Computed values

Q: What does DFT-r2SCAN give for FeHf₂Si₂ (P4/mbm)?
A: The unscreened Drude plasma frequency ħω_p is 3.10 eV, the first (lowest) plasmon energy is 19.02 eV, the solar absorptance at zero transmittance is 49 %, the visible light transmission (VLT) through a 10 nm film is 26 %, the hyperbolic window width is 0.00 eV and the average interband contribution to Im(ε) in the 800–2500 nm range is 29.

Task: estimate the DFT-r2SCAN result for Nb₃W₁₃ (Amm2).
Answer: unscreened Drude plasma frequency ħω_p 6.46 eV, first (lowest) plasmon energy 15.44 eV, LSPR quality factor −ε′/ε″ (λ = 633 nm) 0.05, solar absorptance at zero transmittance 37 %, visible light transmission (VLT) through a 10 nm film 19 % and hyperbolic window width 0.00 eV

Task: estimate the DFT-r2SCAN result for Ir₂MgSn (P4/mmm).
Answer: unscreened Drude plasma frequency ħω_p 5.05 eV, minimum unscreened plasma energy over polarizations 4.29 eV, first (lowest) plasmon energy 18.76 eV, solar absorptance at zero transmittance 42 %, visible light transmission (VLT) through a 10 nm film 34 % and hyperbolic window width 0.00 eV

Q: What does DFT-r2SCAN give for Cu2SeS3 (Pm)?
A: The unscreened Drude plasma frequency ħω_p is 4.74 eV, the minimum unscreened plasma energy over polarizations is 4.18 eV, the first (lowest) plasmon energy is 1.97 eV, the width of the transparency window above the plasmon is 0.00 eV, the LSPR quality factor −ε′/ε″ (λ = 633 nm) is 0.05 and the solar absorptance at zero transmittance is 50 %.

Q: What does DFT-r2SCAN give for C₂LaRu (Amm2)?
A: The unscreened Drude plasma frequency ħω_p is 3.51 eV, the minimum unscreened plasma energy over polarizations is 1.01 eV, the first (lowest) plasmon energy is 11.10 eV, the interband absorption edge is 0.59 eV, the solar absorptance at zero transmittance is 53 % and the visible light transmission (VLT) through a 10 nm film is 30 %.

Task: estimate the DFT-r2SCAN result for GaMn₂Zr₃ (P4/mmm).
Answer: unscreened Drude plasma frequency ħω_p 2.50 eV, minimum unscreened plasma energy over polarizations 1.77 eV, first (lowest) plasmon energy 15.62 eV, LSPR quality factor −ε′/ε″ (λ = 633 nm) 0.12, solar absorptance at zero transmittance 41 % and visible light transmission (VLT) through a 10 nm film 21 %

Q: What does DFT-r2SCAN give for NTi₃Zn (Cmcm)?
A: The unscreened Drude plasma frequency ħω_p is 3.26 eV, the minimum unscreened plasma energy over polarizations is 1.73 eV, the first (lowest) plasmon energy is 15.46 eV, the LSPR quality factor −ε′/ε″ (λ = 633 nm) is 0.01, the solar absorptance at zero transmittance is 46 % and the visible light transmission (VLT) through a 10 nm film is 26 %.

Task: estimate the DFT-r2SCAN result for Ru₃Si₅Tb₂ (Ibam).
Answer: unscreened Drude plasma frequency ħω_p 1.69 eV, minimum unscreened plasma energy over polarizations 1.11 eV, first (lowest) plasmon energy 19.03 eV, solar absorptance at zero transmittance 52 %, visible light transmission (VLT) through a 10 nm film 28 % and hyperbolic window width 0.00 eV